Calculations on LiMgGaAlPbBi (Pm, monoclinic) with r²SCAN yield a formation energy of -0.16 eV/atom. Calculations on CeCuTeS (P21/c) with r²SCAN yield a field gradient Vzz (S) of 3.62 ×10²¹ V/m², a field gradient's asymmetry (S) of 0.41, a quadrupole coupling size (S) of 6.07 MHz and a highest NQR line (S) of 3.12 MHz.